Computed values

## nickel rhodium telluride (Ni$_{2}$RhTe$_{6}$) (space group P$\bar{3}$1m, #162)
r2SCAN+rVV10 results
energy above the ground-state hull: 0.0 meV atom⁻¹
cohesive energy per atom: 3.73 eV per atom
electronic density of states at the Fermi level N(E$_{F}$): 0.40 per eV per atom
bare Sommerfeld coefficient: 8.37 mJ/(mol K²)
density: 7.84 g/cm³
E$_{form}$ (SOC): -0.319 eV per atom

## Cu2Al3 with Pd on 2 of 8 Cu sites and Ga on 2 of 12 Al sites
r²SCAN results
relative volume of formation: 0.791 %
formation energy: -0.335 eV/atom
energy above competing phases: 0.010 eV/atom